Computed values

Calculations on cobalt replacing tin in wurtz-stannite copper cadmium tin sulfide with DD-RSH-CAM yield a (0/−2) thermodynamic transition level above the valence band edge of 0.66 eV and a (0/−2) thermodynamic transition level below the conduction band edge of 0.90 eV.
Calculations on a vacancy on the sulfur sublattice in BaGeSiS₄ [P2₁/m] (4f site at (0.29, 0.5, 0.59)) with DD-RSH-CAM (remark: further charges may be stable) yield a (+2/0) thermodynamic transition level above the valence band edge of 1.74 eV, a (+2/0) thermodynamic transition level below the conduction band edge of 2.25 eV, a (0/−1) thermodynamic transition level above the valence band edge of 3.19 eV, a (0/−1) thermodynamic transition level below the conduction band edge of 0.81 eV, a (−1/−2) thermodynamic transition level above the valence band edge of 3.59 eV and a (−1/−2) thermodynamic transition level below the conduction band edge of 0.41 eV.
With r2SCAN with HSE06 band edges, we obtain for a native copper interstitial in CaCuP [P6₃/mmc] a (+1/0) thermodynamic transition level above the valence band edge of 0.38 eV and a (+1/0) thermodynamic transition level below the conduction band edge of 0.03 eV.
With DFT-HSE06, we obtain for a vacancy on the barium sublattice in BaYCuTe₃ [Cmcm] a (0/−1) thermodynamic transition level above the valence band edge of 0.02 eV, a (0/−1) thermodynamic transition level below the conduction band edge of 1.14 eV, a (−1/−2) thermodynamic transition level above the valence band edge of 0.09 eV and a (−1/−2) thermodynamic transition level below the conduction band edge of 1.07 eV.
Calculations on P on In's site in In3AlP4 [P-43m] with r2SCAN with HSE06 band edges yield a (+2/+1) thermodynamic transition level above the valence band edge of 1.05 eV, a (+2/+1) thermodynamic transition level below the conduction band edge of 0.95 eV, a (+1/0) thermodynamic transition level above the valence band edge of 1.29 eV, a (+1/0) thermodynamic transition level below the conduction band edge of 0.72 eV, a (0/−1) thermodynamic transition level above the valence band edge of 1.79 eV and a (0/−1) thermodynamic transition level below the conduction band edge of 0.21 eV.
With DFT-HSE06, we obtain for As on Se's site in CdAlAsSe [R3m] (remark: further charges may be stable) a (0/−1) thermodynamic transition level above the valence band edge of 0.59 eV and a (0/−1) thermodynamic transition level below the conduction band edge of 1.42 eV.
Calculations on a native oxygen interstitial in Cd₃ZnO₄ [Pmn2₁] with r2SCAN with HSE06 band edges yield a (+1/0) thermodynamic transition level above the valence band edge of 0.78 eV and a (+1/0) thermodynamic transition level below the conduction band edge of 0.52 eV.
Calculations on carbon replacing oxygen in silver metasilicate [P2₁2₁2₁] (4a (0.2, 0.65, 0.71)) with DD-RSH-CAM yield a (+1/0) thermodynamic transition level above the valence band edge of 0.78 eV, a (+1/0) thermodynamic transition level below the conduction band edge of 2.37 eV, a (0/−1) thermodynamic transition level above the valence band edge of 2.43 eV and a (0/−1) thermodynamic transition level below the conduction band edge of 0.72 eV.
Calculations on C on Si's site next to Mg on Si's site in α-quartz SiO2 [P3221] with DFT-HSE06 (remark: C_Si–Mg_Si(+2) can rearrange into a lower defect; the host may rearrange around C_Si–Mg_Si(+2); the host may rearrange around C_Si–Mg_Si(+1); C_Si–Mg_Si can rearrange into a lower defect) yield a (+2/+1) thermodynamic transition level above the valence band edge of 0.50 eV and a (+2/+1) thermodynamic transition level below the conduction band edge of 7.29 eV.
With r2SCAN with HSE06 band edges, we obtain for nickel replacing gallium in Ga₃AlN₄ [Cm] (2a (0, 0, 0)) (remark: further charges may be stable) a (0/−1) thermodynamic transition level above the valence band edge of 2.25 eV and a (0/−1) thermodynamic transition level below the conduction band edge of 1.48 eV.
With DFT-HSE06, we obtain for the hydrogen interstitial in OsSbSe [P2₁/c] a (+1/0) thermodynamic transition level above the valence band edge of 1.27 eV, a (+1/0) thermodynamic transition level below the conduction band edge of 0.52 eV, a (0/−1) thermodynamic transition level above the valence band edge of 1.27 eV and a (0/−1) thermodynamic transition level below the conduction band edge of 0.52 eV.
Calculations on interstitial H in PtTeSe4 [C2/m] with r2SCAN+rVV10 with HSE06 band edges (remark: further charges may be stable) yield a (+1/−1) thermodynamic transition level above the valence band edge of 0.03 eV and a (+1/−1) thermodynamic transition level below the conduction band edge of 0.39 eV.
Calculations on the hydrogen interstitial in Ag₅(PO₄)Se [P4/nmm] with DFT-HSE06 yield a (+1/0) thermodynamic transition level above the valence band edge of 1.33 eV and a (+1/0) thermodynamic transition level below the conduction band edge of 0.02 eV.
With DFT-HSE06, we obtain for a vacancy on the zirconium sublattice in orthorhombic-I zirconium dioxide (remark: further charges may be stable) a (0/−1) thermodynamic transition level above the valence band edge of 1.61 eV, a (0/−1) thermodynamic transition level below the conduction band edge of 3.77 eV, a (−1/−4) thermodynamic transition level above the valence band edge of 1.98 eV and a (−1/−4) thermodynamic transition level below the conduction band edge of 3.39 eV.
With r2SCAN+rVV10 with HSE06 band edges, we obtain for Al vacancy in AgAlSiSe4 [I-4] (remark: further charges may be stable) a (+2/+1) thermodynamic transition level above the valence band edge of 0.30 eV, a (+2/+1) thermodynamic transition level below the conduction band edge of 2.64 eV, a (+1/−1) thermodynamic transition level above the valence band edge of 0.43 eV, a (+1/−1) thermodynamic transition level below the conduction band edge of 2.50 eV, a (−2/−3) thermodynamic transition level above the valence band edge of 1.75 eV and a (−2/−3) thermodynamic transition level below the conduction band edge of 1.19 eV.
With DFT-HSE06, we obtain for the oxygen interstitial paired with fluorine replacing carbon in 4H-silicon carbide [P6₃mc] (remark: at or just beyond a band edge in HSE06) a (0/−1) thermodynamic transition level above the valence band edge of 3.15 eV and a (0/−1) thermodynamic transition level below the conduction band edge of -0.01 eV.
With DFT-HSE06, we obtain for a vacancy on the hafnium sublattice paired with sulfur replacing oxygen in monoclinic hafnia [P2₁/c] (remark: the host may rearrange around S_O–v_Hf(+4); S_O–v_Hf(0) can rearrange into a lower defect; S_O–v_Hf can rearrange into a lower defect) a (+4/0) thermodynamic transition level above the valence band edge of 2.13 eV and a (+4/0) thermodynamic transition level below the conduction band edge of 3.55 eV.
Calculations on lithium replacing strontium in K2NiF4-type strontium orthotitanate with DD-RSH-CAM yield a (+1/−1) thermodynamic transition level above the valence band edge of 1.66 eV and a (+1/−1) thermodynamic transition level below the conduction band edge of 3.17 eV.
With r2SCAN with HSE06 band edges, we obtain for nitrogen replacing oxygen in β-diantimony tetroxide (8f site at (0.09, 0.09, 0.97)) a (+1/0) thermodynamic transition level above the valence band edge of 0.31 eV, a (+1/0) thermodynamic transition level below the conduction band edge of 3.21 eV, a (0/−1) thermodynamic transition level above the valence band edge of 1.21 eV and a (0/−1) thermodynamic transition level below the conduction band edge of 2.30 eV.
Calculations on the hydrogen interstitial in SrGa₂Si₂O₈ [C2/c] with DFT-HSE06 yield a (+1/−1) thermodynamic transition level above the valence band edge of 4.12 eV and a (+1/−1) thermodynamic transition level below the conduction band edge of 1.74 eV.
With r2SCAN with HSE06 band edges, we obtain for a native nitrogen interstitial in Zr₂N₂Se [P6₃/mmc] a (+1/0) thermodynamic transition level above the valence band edge of 0.32 eV, a (+1/0) thermodynamic transition level below the conduction band edge of 0.84 eV, a (0/−1) thermodynamic transition level above the valence band edge of 0.71 eV, a (0/−1) thermodynamic transition level below the conduction band edge of 0.45 eV, a (−1/−3) thermodynamic transition level above the valence band edge of 0.98 eV and a (−1/−3) thermodynamic transition level below the conduction band edge of 0.17 eV.
With DD-RSH-CAM, we obtain for a vacancy on the sulfur sublattice in molybdenum sulfide selenide [P6̄m2] a (0/−1) thermodynamic transition level above the valence band edge of 0.59 eV and a (0/−1) thermodynamic transition level below the conduction band edge of 0.42 eV.
With r2SCAN with HSE06 band edges, we obtain for nitrogen replacing bismuth in Zr₂Pt₂GaBi [I4̄2d] a (−3/−4) thermodynamic transition level above the valence band edge of 1.19 eV and a (−3/−4) thermodynamic transition level below the conduction band edge of 0.06 eV.
With DFT-HSE06, we obtain for interstitial N in Zn4P6ON12 [I-43m] a (+1/0) thermodynamic transition level above the valence band edge of 1.27 eV, a (+1/0) thermodynamic transition level below the conduction band edge of 3.36 eV, a (0/−1) thermodynamic transition level above the valence band edge of 3.25 eV and a (0/−1) thermodynamic transition level below the conduction band edge of 1.38 eV.
Calculations on interstitial Sn in SnNb2O6 [C2/c] with DFT-HSE06 yield a (+4/+2) thermodynamic transition level above the valence band edge of 1.53 eV and a (+4/+2) thermodynamic transition level below the conduction band edge of 0.97 eV.
With r2SCAN+rVV10 with HSE06 band edges, we obtain for carbon replacing arsenic in In₂AlAs₃ [I4̄m2] (4f site at (0, 0.5, 0.57)) a (0/−1) thermodynamic transition level above the valence band edge of 0.03 eV and a (0/−1) thermodynamic transition level below the conduction band edge of 1.09 eV.
Calculations on magnesium replacing copper in Cu₂CdSnSe₂S₂ [Fmm2] with DFT-HSE06 yield a (+1/0) thermodynamic transition level above the valence band edge of 0.86 eV and a (+1/0) thermodynamic transition level below the conduction band edge of 0.00 eV.
Calculations on a vacancy on the oxygen sublattice in Zn₂WO₄ [C2/c] (8f site at (0.15, 0.29, 0.68)) with r2SCAN with HSE06 band edges yield a (−1/−2) thermodynamic transition level above the valence band edge of 1.37 eV and a (−1/−2) thermodynamic transition level below the conduction band edge of 0.50 eV.
With DD-RSH-CAM, we obtain for a vacancy on the phosphorus sublattice in MgSiAsP [Cc] (remark: further charges may be stable) a (+3/+1) thermodynamic transition level above the valence band edge of 0.37 eV, a (+3/+1) thermodynamic transition level below the conduction band edge of 1.64 eV, a (+1/0) thermodynamic transition level above the valence band edge of 1.03 eV, a (+1/0) thermodynamic transition level below the conduction band edge of 0.98 eV, a (0/−1) thermodynamic transition level above the valence band edge of 1.34 eV and a (0/−1) thermodynamic transition level below the conduction band edge of 0.67 eV.
With r2SCAN+rVV10 with HSE06 band edges, we obtain for nitrogen replacing sulfur in AgIn₂AsS₂ [I4̄m2] (remark: further charges may be stable) a (0/−1) thermodynamic transition level above the valence band edge of 0.56 eV and a (0/−1) thermodynamic transition level below the conduction band edge of 0.23 eV.
With DD-RSH-CAM, we obtain for indium replacing cadmium in CdZnTe₂ [R3m] a (+1/−1) thermodynamic transition level above the valence band edge of 1.98 eV and a (+1/−1) thermodynamic transition level below the conduction band edge of 0.13 eV.
With r2SCAN with HSE06 band edges, we obtain for N on Sn's site in half-Heusler ScAuSn [F-43m] a (0/−1) thermodynamic transition level above the valence band edge of 0.03 eV and a (0/−1) thermodynamic transition level below the conduction band edge of 0.28 eV.